formula & space group & theory & result \\
\hline
Y4Ir2Cu & R-3m & r2SCAN meta-GGA & electric field gradient Vzz at Cu 0.08 ×10²¹ V/m²; electric field gradient asymmetry η at the copper nucleus 0.00; magnitude of CQ(Cu) 0.407 MHz; highest Cu NQR frequency 0.204 MHz \\
Ba2RhPtSn4 & Amm2 & r2SCAN meta-GGA & electric field gradient Vzz at Rh -3.18 ×10²¹ V/m² \\
C8H8Br2F2 & P21/c & r2SCAN+rVV10 & electric field gradient Vzz at Br 73.5 ×10²¹ V/m²; electric field gradient asymmetry η at the bromine nucleus 0.02; magnitude of CQ(Br) 548 MHz; highest Br NQR frequency 274 MHz; electric field gradient Vzz at F 28.5 ×10²¹ V/m²; electric field gradient asymmetry η at the fluorine nucleus 0.09 \\
Sc2Rh3In & P-3m1 & r2SCAN meta-GGA & electric field gradient Vzz at In 0.56 ×10²¹ V/m²; electric field gradient asymmetry η at the indium nucleus 0.00; magnitude of CQ(In) 10.4 MHz; highest In NQR frequency 1.74 MHz \\
Li3Sr3Ni4N4 & Immm & r2SCAN meta-GGA & electric field gradient Vzz at Ni -3.77 ×10²¹ V/m²; electric field gradient asymmetry η at the nickel nucleus 0.15; magnitude of CQ(Ni) 14.8 MHz; highest Ni NQR frequency 7.40 MHz \\
Ti4Co5In & P4/mmm & r2SCAN meta-GGA & electric field gradient Vzz at In -7.95 ×10²¹ V/m²; electric field gradient asymmetry η at the indium nucleus 0.00; magnitude of CQ(In) 148 MHz; highest In NQR frequency 24.7 MHz \\
ScPdIn & P-62m & r2SCAN meta-GGA & electric field gradient Vzz at Sc 1.28 ×10²¹ V/m²; electric field gradient asymmetry η at the scandium nucleus 0.60; magnitude of CQ(Sc) 6.81 MHz; highest Sc NQR frequency 1.41 MHz; electric field gradient Vzz at In 8.77 ×10²¹ V/m²; electric field gradient asymmetry η at the indium nucleus 0.62 \\
CH6N2OS & P21/c & r2SCAN+rVV10 & electric field gradient Vzz at C 3.22 ×10²¹ V/m²; electric field gradient asymmetry η at the carbon nucleus 0.24; electric field gradient Vzz at O -13.6 ×10²¹ V/m²; electric field gradient asymmetry η at the oxygen nucleus 0.82; magnitude of CQ(O) 8.44 MHz; highest O NQR frequency 2.30 MHz \\
Zr2Ru5B2Sb & P4/mbm & r2SCAN meta-GGA & electric field gradient Vzz at Zr -4.35 ×10²¹ V/m²; electric field gradient asymmetry η at the zirconium nucleus 0.27; magnitude of CQ(Zr) 18.5 MHz; highest Zr NQR frequency 5.48 MHz; electric field gradient Vzz at B 0.14 ×10²¹ V/m²; electric field gradient asymmetry η at the boron nucleus 0.55 \\
Sc4Rh3Pd & R-3m & r2SCAN meta-GGA & electric field gradient Vzz at Pd -0.48 ×10²¹ V/m²; electric field gradient asymmetry η at the palladium nucleus 0.00; magnitude of CQ(Pd) 7.72 MHz; highest Pd NQR frequency 2.32 MHz \\
MgBeSn2As4 & I-4 & r2SCAN+rVV10 & electric field gradient Vzz at Mg -0.43 ×10²¹ V/m²; electric field gradient asymmetry η at the magnesium nucleus 0.00; magnitude of CQ(Mg) 2.08 MHz; highest Mg NQR frequency 0.623 MHz; electric field gradient Vzz at Be 0.005 ×10²¹ V/m²; electric field gradient asymmetry η at the beryllium nucleus 0.00 \\
ScIr3Ge7 & R-3c & r2SCAN meta-GGA & electric field gradient Vzz at Sc 1.44 ×10²¹ V/m²; electric field gradient asymmetry η at the scandium nucleus 0.00; magnitude of CQ(Sc) 7.64 MHz; highest Sc NQR frequency 1.64 MHz \\
CuSeS & Pmn21 & r2SCAN meta-GGA & electric field gradient Vzz at Cu -1.09 ×10²¹ V/m²; electric field gradient asymmetry η at the copper nucleus 0.25; magnitude of CQ(Cu) 5.81 MHz; highest Cu NQR frequency 2.93 MHz; electric field gradient Vzz at Se 42.1 ×10²¹ V/m²; electric field gradient asymmetry η at the selenium nucleus 0.14 \\
YFe2Si3 & Cmcm & r2SCAN meta-GGA & electric field gradient Vzz at Y -2.41 ×10²¹ V/m²; electric field gradient asymmetry η at the yttrium nucleus 0.97; electric field gradient Vzz at Fe -2.06 ×10²¹ V/m²; electric field gradient asymmetry η at the iron nucleus 0.08 \\
SrMgSn(PO4)2 & P-1 & r2SCAN meta-GGA & electric field gradient Vzz at Sr 8.56 ×10²¹ V/m²; electric field gradient asymmetry η at the strontium nucleus 0.82; magnitude of CQ(Sr) 63.2 MHz; highest Sr NQR frequency 9.93 MHz; electric field gradient Vzz at Mg 2.17 ×10²¹ V/m²; electric field gradient asymmetry η at the magnesium nucleus 0.61 \\
La2Rh5Ge4 & Fmmm & r2SCAN meta-GGA & electric field gradient Vzz at La 9.77 ×10²¹ V/m²; electric field gradient asymmetry η at the lanthanum nucleus 0.90; magnitude of CQ(La) 48.7 MHz; highest La NQR frequency 9.53 MHz; electric field gradient Vzz at Ge -10.2 ×10²¹ V/m²; electric field gradient asymmetry η at the germanium nucleus 0.70 \\
MgHf6In & P4/mmm & r2SCAN meta-GGA & electric field gradient Vzz at Mg -0.13 ×10²¹ V/m²; electric field gradient asymmetry η at the magnesium nucleus 0.00; magnitude of CQ(Mg) 0.643 MHz; highest Mg NQR frequency 0.193 MHz; electric field gradient Vzz at In 1.10 ×10²¹ V/m²; electric field gradient asymmetry η at the indium nucleus 0.00 \\
Mg2Zn15Al2 & R-3m & r2SCAN meta-GGA & electric field gradient Vzz at Mg 0.86 ×10²¹ V/m²; electric field gradient asymmetry η at the magnesium nucleus 0.00; magnitude of CQ(Mg) 4.13 MHz; highest Mg NQR frequency 1.24 MHz; electric field gradient Vzz at Al -1.83 ×10²¹ V/m²; electric field gradient asymmetry η at the aluminum nucleus 0.00 \\
Zr2TiNi3PdAs4 & Pm & r2SCAN meta-GGA & electric field gradient Vzz at Ti -3.65 ×10²¹ V/m²; electric field gradient asymmetry η at the titanium nucleus 0.83; magnitude of CQ(Ti) 21.8 MHz; highest Ti NQR frequency 4.33 MHz \\
LaP2 & P21/c & r2SCAN meta-GGA & electric field gradient Vzz at La -6.96 ×10²¹ V/m²; electric field gradient asymmetry η at the lanthanum nucleus 1; magnitude of CQ(La) 34.7 MHz; highest La NQR frequency 6.63 MHz \\
YIn3S6 & P21/m & r2SCAN meta-GGA & electric field gradient Vzz at Y 2.45 ×10²¹ V/m²; electric field gradient asymmetry η at the yttrium nucleus 0.66 \\
CaZn3 & Pnma & r2SCAN meta-GGA & electric field gradient Vzz at Ca 1.01 ×10²¹ V/m²; electric field gradient asymmetry η at the calcium nucleus 0.38; magnitude of CQ(Ca) 0.993 MHz; highest Ca NQR frequency 0.210 MHz \\
LaMg6Cu6 & Immm & r2SCAN meta-GGA & electric field gradient Vzz at La 5.19 ×10²¹ V/m²; electric field gradient asymmetry η at the lanthanum nucleus 0.07; magnitude of CQ(La) 25.9 MHz; highest La NQR frequency 5.54 MHz \\
CsK2In3Cl6 & C2/m & r2SCAN+rVV10 & electric field gradient Vzz at Cs 11.5 ×10²¹ V/m²; electric field gradient asymmetry η at the cesium nucleus 0.39; magnitude of CQ(Cs) 0.954 MHz; highest Cs NQR frequency 0.201 MHz; electric field gradient Vzz at K -1.13 ×10²¹ V/m²; electric field gradient asymmetry η at the potassium nucleus 0.24 \\
CsCaPuBr6 & P-31c & r2SCAN+U & electric field gradient Vzz at Cs -2.50 ×10²¹ V/m²; electric field gradient asymmetry η at the cesium nucleus 0.19; magnitude of CQ(Cs) 0.207 MHz; highest Cs NQR frequency 0.044 MHz; electric field gradient Vzz at Ca -0.107 ×10²¹ V/m²; electric field gradient asymmetry η at the calcium nucleus 0.17 \\
Sr2Pd2Pt & Immm & r2SCAN meta-GGA & electric field gradient Vzz at Sr -4.69 ×10²¹ V/m²; electric field gradient asymmetry η at the strontium nucleus 0.37; magnitude of CQ(Sr) 34.6 MHz; highest Sr NQR frequency 5.71 MHz; electric field gradient Vzz at Pd 12.1 ×10²¹ V/m²; electric field gradient asymmetry η at the palladium nucleus 0.38 \\
BaSnTe2 & P4/mmm & r2SCAN+rVV10 & electric field gradient Vzz at Ba 0.81 ×10²¹ V/m²; electric field gradient asymmetry η at the barium nucleus 0.00; magnitude of CQ(Ba) 4.60 MHz; highest Ba NQR frequency 2.30 MHz; electric field gradient Vzz at Sn 0.55 ×10²¹ V/m²; electric field gradient asymmetry η at the tin nucleus 0.00 \\
TaRu2Au & P4/mmm & r2SCAN meta-GGA & electric field gradient Vzz at Ta -4.36 ×10²¹ V/m²; electric field gradient asymmetry η at the tantalum nucleus 0.00; magnitude of CQ(Ta) 334 MHz; highest Ta NQR frequency 71.6 MHz; electric field gradient Vzz at Ru 4.05 ×10²¹ V/m² \\
Cd4Be3Si3O12Se & P-43n & r2SCAN meta-GGA & electric field gradient Vzz at Si 0.37 ×10²¹ V/m²; electric field gradient asymmetry η at the silicon nucleus 0.00; electric field gradient Vzz at O -5.19 ×10²¹ V/m²; electric field gradient asymmetry η at the oxygen nucleus 0.75; magnitude of CQ(O) 3.22 MHz; highest O NQR frequency 0.887 MHz \\
SrPd2AlSn & P4/nmm & r2SCAN meta-GGA & electric field gradient Vzz at Sr -0.06 ×10²¹ V/m²; electric field gradient asymmetry η at the strontium nucleus 0.00; magnitude of CQ(Sr) 0.407 MHz; highest Sr NQR frequency 0.068 MHz; electric field gradient Vzz at Al 0.81 ×10²¹ V/m²; electric field gradient asymmetry η at the aluminum nucleus 0.00 \\
Pd3Cu2Zn4 & C2/m & r2SCAN meta-GGA & electric field gradient Vzz at Cu 3.97 ×10²¹ V/m²; electric field gradient asymmetry η at the copper nucleus 0.15; magnitude of CQ(Cu) 21.1 MHz; highest Cu NQR frequency 10.6 MHz \\
YAuAl3 & Pnma & r2SCAN meta-GGA & electric field gradient Vzz at Y 4.01 ×10²¹ V/m²; electric field gradient asymmetry η at the yttrium nucleus 0.36 \\